crystal, symmetry, functional, crystal density [g/cc], ΔE vs. competing phases [meV per atom], cohesive energy [eV atom⁻¹]
monoclinic HfSnO4, "P2/c, monoclinic", r2SCAN+rVV10, 8.34, 33, 6.47